First-principles data

Task: estimate the r2SCAN result for HfZrNi$_2$ (space group Amm2).
Answer: bulk modulus 155 GPa